Crystal, Symmetry, Functional, Charge neutrality level above the VBM [eV]
P3 Sr1, C2/m, an estimate of the branch point (r²SCAN+rVV10), -0.20
Cd3 Ge1 O5, P2_1, an estimate of the branch point (r²SCAN), 2.27